Simulation summary

1. BaVTeO<sub>6</sub> (space group P-31c): r²SCAN vibrational entropy (50 K) 18.9 J/(mol K), vibrational entropy (100 K) 54.9 J/(mol K), vibrational entropy (200 K) 124.2 J/(mol K), vibrational entropy (298 K) 184.5 J/(mol K), vibrational entropy (600 K) 317.7 J/(mol K), vibrational entropy (1000 K) 426.6 J/(mol K)
2. ZrS (zirconium monosulfide) (space group P4/nmm): r²SCAN vibrational entropy (50 K) 5.6 J/(mol K), vibrational entropy (100 K) 18.8 J/(mol K), vibrational entropy (200 K) 43.0 J/(mol K), vibrational entropy (298 K) 60.4 J/(mol K), vibrational entropy (600 K) 93.6 J/(mol K), vibrational entropy (1000 K) 118.8 J/(mol K)
3. Cs2H6TeO6Cl2 (space group P21/c): r²SCAN vibrational entropy (50 K) 68 J/(mol K), vibrational entropy (100 K) 153 J/(mol K), vibrational entropy (200 K) 280 J/(mol K), vibrational entropy (298 K) 377 J/(mol K), vibrational entropy (600 K) 590 J/(mol K), vibrational entropy (1000 K) 768 J/(mol K)
4. Bi<sub>2</sub>Sn<sub>3</sub>Se<sub>6</sub> (space group R-3m): r2SCAN+rVV10 vibrational entropy (50 K) 96 J/(mol K), vibrational entropy (100 K) 233 J/(mol K), vibrational entropy (200 K) 407 J/(mol K), vibrational entropy (298 K) 513 J/(mol K), vibrational entropy (600 K) 703 J/(mol K), vibrational entropy (1000 K) 843 J/(mol K)
5. CsOsH<sub>2</sub>Br<sub>8</sub> (space group P-1): r2SCAN+rVV10 vibrational entropy (50 K) 115 J/(mol K), vibrational entropy (100 K) 236 J/(mol K), vibrational entropy (200 K) 396 J/(mol K), vibrational entropy (298 K) 498 J/(mol K), vibrational entropy (600 K) 689 J/(mol K), vibrational entropy (1000 K) 835 J/(mol K)
6. SiO<sub>2</sub> (silica) (space group I-42d): r²SCAN vibrational entropy (50 K) 3.0 J/(mol K), vibrational entropy (100 K) 10.2 J/(mol K), vibrational entropy (200 K) 26.4 J/(mol K), vibrational entropy (298 K) 41.7 J/(mol K), vibrational entropy (600 K) 79.2 J/(mol K), vibrational entropy (1000 K) 113.1 J/(mol K); vs expt.: SiO2 (phase not stated): standard entropy = 41.84 J/(mol K) (298 K)
7. MnVF<sub>5</sub> (space group C2/c): r2SCAN+U vibrational entropy (50 K) 14.7 J/(mol K), vibrational entropy (100 K) 51.1 J/(mol K), vibrational entropy (200 K) 121.1 J/(mol K), vibrational entropy (298 K) 175.7 J/(mol K), vibrational entropy (600 K) 286.3 J/(mol K), vibrational entropy (1000 K) 372.4 J/(mol K)
8. NiPS<sub>4</sub> (space group P-1): r2SCAN+rVV10 vibrational entropy (50 K) 27.6 J/(mol K), vibrational entropy (100 K) 63.6 J/(mol K), vibrational entropy (200 K) 124.8 J/(mol K), vibrational entropy (298 K) 171.6 J/(mol K), vibrational entropy (600 K) 267.0 J/(mol K), vibrational entropy (1000 K) 340.8 J/(mol K)
9. V2SiO4 (space group Fd-3m): r2SCAN+U vibrational entropy (50 K) 2.1 J/(mol K), vibrational entropy (100 K) 14.0 J/(mol K), vibrational entropy (200 K) 55.3 J/(mol K), vibrational entropy (298 K) 96.6 J/(mol K), vibrational entropy (600 K) 194.6 J/(mol K), vibrational entropy (1000 K) 277.2 J/(mol K)
10. Hf<sub>3</sub>Al<sub>2</sub> (space group P4<sub>2</sub>/mnm): r²SCAN vibrational entropy (50 K) 22.5 J/(mol K), vibrational entropy (100 K) 63.5 J/(mol K), vibrational entropy (200 K) 127.5 J/(mol K), vibrational entropy (298 K) 171.5 J/(mol K), vibrational entropy (600 K) 255.0 J/(mol K), vibrational entropy (1000 K) 318.0 J/(mol K)
11. Mn5Ge2 (space group Ibam): r²SCAN vibrational entropy (50 K) 19.6 J/(mol K), vibrational entropy (100 K) 72.8 J/(mol K), vibrational entropy (200 K) 166.6 J/(mol K), vibrational entropy (298 K) 230.3 J/(mol K), vibrational entropy (600 K) 348.6 J/(mol K), vibrational entropy (1000 K) 436.8 J/(mol K)
12. copper molybdate-III (CuMoO4): r²SCAN vibrational entropy (50 K) 6.6 J/(mol K), vibrational entropy (100 K) 27.0 J/(mol K), vibrational entropy (200 K) 72.6 J/(mol K), vibrational entropy (298 K) 112.2 J/(mol K), vibrational entropy (600 K) 200.4 J/(mol K), vibrational entropy (1000 K) 272.4 J/(mol K); vs expt.: standard entropy = 31.5 cal/(mol K) (298 K)
13. Mn3O2F4 (space group P42/mnm): r2SCAN+U vibrational entropy (50 K) 9.9 J/(mol K), vibrational entropy (100 K) 45.0 J/(mol K), vibrational entropy (200 K) 125.1 J/(mol K), vibrational entropy (298 K) 191.7 J/(mol K), vibrational entropy (600 K) 332.1 J/(mol K), vibrational entropy (1000 K) 442.8 J/(mol K)
14. CdZn<sub>4</sub>Te<sub>4</sub>S (space group Imm2): r2SCAN+rVV10 vibrational entropy (50 K) 67 J/(mol K), vibrational entropy (100 K) 164 J/(mol K), vibrational entropy (200 K) 306 J/(mol K), vibrational entropy (298 K) 399 J/(mol K), vibrational entropy (600 K) 569 J/(mol K), vibrational entropy (1000 K) 696 J/(mol K)
15. Y<sub>3</sub>CuSnS<sub>7</sub> (space group P6<sub>3</sub>): r²SCAN vibrational entropy (50 K) 41 J/(mol K), vibrational entropy (100 K) 122 J/(mol K), vibrational entropy (200 K) 269 J/(mol K), vibrational entropy (298 K) 373 J/(mol K), vibrational entropy (600 K) 572 J/(mol K), vibrational entropy (1000 K) 722 J/(mol K)
16. Dy<sub>3</sub>GaS<sub>6</sub> (space group Cmc2<sub>1</sub>): r²SCAN vibrational entropy (50 K) 33 J/(mol K), vibrational entropy (100 K) 102 J/(mol K), vibrational entropy (200 K) 223 J/(mol K), vibrational entropy (298 K) 311 J/(mol K), vibrational entropy (600 K) 477 J/(mol K), vibrational entropy (1000 K) 602 J/(mol K)
17. Mo(PO<sub>4</sub>)F (space group C2/m): r2SCAN+U vibrational entropy (50 K) 7.7 J/(mol K), vibrational entropy (100 K) 28.7 J/(mol K), vibrational entropy (200 K) 76.3 J/(mol K), vibrational entropy (298 K) 118.3 J/(mol K), vibrational entropy (600 K) 214.2 J/(mol K), vibrational entropy (1000 K) 295.4 J/(mol K)
18. RbAlSiO<sub>4</sub> (space group Pna2<sub>1</sub>): r²SCAN vibrational entropy (50 K) 18.2 J/(mol K), vibrational entropy (100 K) 48.3 J/(mol K), vibrational entropy (200 K) 100.1 J/(mol K), vibrational entropy (298 K) 142.8 J/(mol K), vibrational entropy (600 K) 238.7 J/(mol K), vibrational entropy (1000 K) 319.9 J/(mol K)
19. PrAlO<sub>3</sub> (praseodymium aluminate) (space group R-3c): r²SCAN vibrational entropy (50 K) 4.5 J/(mol K), vibrational entropy (100 K) 19.5 J/(mol K), vibrational entropy (200 K) 54.5 J/(mol K), vibrational entropy (298 K) 87.0 J/(mol K), vibrational entropy (600 K) 160.5 J/(mol K), vibrational entropy (1000 K) 221.0 J/(mol K)
20. Zr<sub>5</sub>Sn<sub>3</sub> (space group P6<sub>3</sub>/mcm): r²SCAN vibrational entropy (50 K) 28.0 J/(mol K), vibrational entropy (100 K) 97.6 J/(mol K), vibrational entropy (200 K) 209.6 J/(mol K), vibrational entropy (298 K) 283.2 J/(mol K), vibrational entropy (600 K) 419.2 J/(mol K), vibrational entropy (1000 K) 520.8 J/(mol K)
21. BaO<sub>3</sub> (space group Aea2): r²SCAN vibrational entropy (50 K) 14.0 J/(mol K), vibrational entropy (100 K) 38.8 J/(mol K), vibrational entropy (200 K) 79.6 J/(mol K), vibrational entropy (298 K) 110.0 J/(mol K), vibrational entropy (600 K) 170.8 J/(mol K), vibrational entropy (1000 K) 219.6 J/(mol K)
22. Ga (space group Cmce): r²SCAN vibrational entropy (50 K) 5.8 J/(mol K), vibrational entropy (100 K) 15.7 J/(mol K), vibrational entropy (200 K) 30.2 J/(mol K), vibrational entropy (298 K) 39.6 J/(mol K), vibrational entropy (600 K) 56.7 J/(mol K), vibrational entropy (1000 K) 69.3 J/(mol K); vs expt.: standard entropy = 41 J/(mol K) (298 K)
23. NaMgSb (space group P4/nmm): r2SCAN+rVV10 vibrational entropy (50 K) 14.7 J/(mol K), vibrational entropy (100 K) 42.6 J/(mol K), vibrational entropy (200 K) 84.6 J/(mol K), vibrational entropy (298 K) 112.5 J/(mol K), vibrational entropy (600 K) 163.2 J/(mol K), vibrational entropy (1000 K) 201.3 J/(mol K)
24. monoclinic silicon pyrophosphate (SiP2O7): r²SCAN vibrational entropy (50 K) 4 J/(mol K), vibrational entropy (100 K) 20 J/(mol K), vibrational entropy (200 K) 67 J/(mol K), vibrational entropy (298 K) 115 J/(mol K), vibrational entropy (600 K) 239 J/(mol K), vibrational entropy (1000 K) 351 J/(mol K)